Compound; Symmetry; Functional; Remark; Result
Sn2O2I; I4/mmm; r²SCAN+rVV10; -; total spin moment 0.00 μB per formula unit
CrScC2; Pnma; DFT-PBEsol; -; total spin moment per formula unit 0.00 μB
CsUF6; R-3; r²SCAN+rVV10; the magnetic order is undecided; total magnetic moment 1.00 μB/formula unit
Ca3PCl3; Pm-3m; DFT (r2SCAN); -; net magnetisation 0.00 μB per formula unit
CuTlSe2; I-42d; r²SCAN+rVV10; -; net moment per formula unit 0.00 μB
CoMn3; P4/mmm; vdW-DF-C09; doubtful; total spin moment 5.61 μB/formula unit
V3Zn2AgSr2O12; I41/acd; DFT (r2SCAN); -; total spin moment 0.00 μB per formula unit
IrSnO4; Cmmm; DFT (r2SCAN); -; magnetic moment 0.00 μB per formula unit
HfCaSiO5; C2/c; DFT (r2SCAN); -; magnetic moment 0.00 μB/formula unit
AlNiSi; P4/nmm; DFT (r2SCAN); -; magnetic moment 0.00 μB/formula unit
BiLiGeO4; I-4; DFT (r2SCAN); -; net magnetic moment 0.00 μB per formula unit
Mn5Co3PtNi; P4mm; DFT (LDA); another spin order may be lower; net moment per formula unit 21.19 μB
SnTa; P6/mmm; DFT (r2SCAN); -; magnetic moment 0.00 μB per formula unit
IrNiLiSi; F-43m; DFT (r2SCAN); -; magnetic moment per formula unit 0.00 μB
ScYTe2; P-3m1; r²SCAN+rVV10; -; net moment 0.00 μB/formula unit
Cu3As; Pmmn; DFT (r2SCAN); -; magnetic moment 0.00 μB/formula unit
Li2Lu5H2Te6; P-3m1; DFT (r2SCAN); -; net magnetic moment 0.00 μB per formula unit
Cs12Ag6F19; P-1; DFT (r2SCAN); the magnetic order is undecided; net moment per formula unit 1.00 μB
Cr3FrSe3; P63/m; DFT (r2SCAN); -; magnetic moment per formula unit 0.00 μB
MnLi2Na4Cl8; I4/mmm; hybrid DFT (HSE06); another spin order may be lower; total magnetic moment per formula unit 5.00 μB
TaMnB; P-62m; DFT (r2SCAN); -; magnetic moment 0.00 μB/formula unit
LiScCr2O4; Pmmm; DFT-PBEsol; -; total magnetization per formula unit 0.00 μB
CrNa2OCl5; Cm; vdW-DF-cx; another spin order may be lower; net magnetisation 1.00 μB per formula unit
SnTe2; R-3m; optB86b-vdW; -; total magnetic moment 0.00 μB/formula unit
SrGaBO3F2; P-62c; DFT (r2SCAN); -; total magnetic moment 0.00 μB/formula unit
InDy5Ge2; I4/mcm; DFT (r2SCAN); "4f moments left out; the magnetic order is undecided"; magnetic moment per formula unit 0.7 μB
MoY6O12; R-3; hybrid DFT (HSE06); -; total magnetic moment 0.00 μB/formula unit
Fe2RbCl2F5; I4/mmm; DFT (r2SCAN); -; magnetic moment per formula unit 0.00 μB
K3YF6; P21/c; DFT (r2SCAN); -; total magnetization per formula unit 0.00 μB
ZnZrB2O6; R-3; DFT (r2SCAN); -; net magnetisation 0.00 μB per formula unit
Al2CuPt2CoTi2; P-4m2; DFT (LDA); not the ground state; net moment per formula unit 1.41 μB
half-Heusler IrTaGe; -; hybrid DFT (HSE06); -; total magnetic moment per formula unit 0.00 μB